At the r2SCAN level, dhcp Cu shows a volume of the conventional unit cell (4 atoms) of 45.91 Å³.